Computed values

crystal, symmetry, system, method, result, expt.
Nb2TiC3, Immm, -, GGA-PBEsol, Debye temperature from elastic wave velocities 828.9 K, -
FeF3, R32, -, r²SCAN+U, crystal density 3.49 g/cm3, "FeF3 (D0_12, R-3c): density = 3.52 g/cm³"
NiO, R-3m, "neutral O interstitial, 28-atom cell", GGA-PBEsol, total magnetic moment per cell 0.000 μB; maximum site-projected spin moment 1.192 μB, -
aluminum arsenide (AlAs), -, uniaxial strain ∥ [001]: +3%, DFT-LDA, calculated band gap 1.40 eV, unstrained AlAs (F-43m): band gap = 2.16 eV (298 K)
ZrCuSiAs-type LaZnAsO, -, -, HSE, net magnetization 0.00 μ_B/atom, -
KNa2As, Fm-3m, -, HSE, calculated band gap 1.25 eV, -
RuMo, R-3m, on the lattice of RuRh, r²SCAN, ρλ figure of merit for basal-plane transport 3.965 10⁻¹⁶ Ω m²; (ρλ)_c 5.703 10⁻¹⁶ Ω m², -
ZrTaC2, P4/mmm, periodic 1/1 multilayer, GGA-PBEsol, phonon resistivity ρph parallel to c at T = 300 K 14.02 μΩ cm; total EPC strength λ 0.578; conduction-electron mean free path at 300 K 6.440 nm, -
trigonal barium disilicide, P-3m1, -, r²SCAN, "average DOS within approximately ±0.2 eV of the Fermi level 0.288 states/eV per atom; mean Fermi velocity ⟨vF⟩ 5.861 10⁵ m/s; unscreened plasma energy averaged over polarisation directions 3.468 eV; ħω_p,ab 3.697 eV; c-axis unscreened plasma energy 2.956 eV; directionally averaged resistivity–mean free path product 27.48 10⁻¹⁶ Ω m²", -
TiMoCo(010) slab, Ima2, 8.8-Å-thick slab, GGA-PBEsol, ⟨dNN⟩ 2.434 angstrom; distance between the top and bottom atomic planes of the slab 7.420 angstrom; shortest interatomic contact 2.346 angstrom, -
6H-SiC, P63mc, -, LAK, calculated minimum direct energy gap 4.016 eV, "SiC (cubic, F-43m): smallest direct gap = 6.0 eV (300 K)"
BaIrGa, P4/nmm, -, r²SCAN, net magnetization 0.00 μ_B/atom, -
ditantalum silicide (Ta2Si), I4/mcm, "+3% (110) biaxial strain, out-of-plane dimension fixed", GGA-PBEsol, ⟨dNN⟩ 2.643 angstrom; shortest Ta–neighbor distance in the first coordination shell 2.647 angstrom; longest Ta–X distance (X = first-shell neighbor) 3.342 angstrom, -
In2TiBr6, Fm-3m, -, r²SCAN+rVV10, crystal density 4.73 g/cm3; E_hull (compound itself excluded from the hull) 21 meV/atom; cohesive energy Ec 3.20 eV per atom, -
V7Pt, I4/mmm, -, GGA-PBE, enthalpy of formation -0.24 eV per atom, -
LiCa3AsO6, R-3c, -, r²SCAN, crystal density 3.95 g/cm3; E_hull (compound itself excluded from the hull) 12 meV/atom; cohesive energy Ec 5.16 eV per atom, -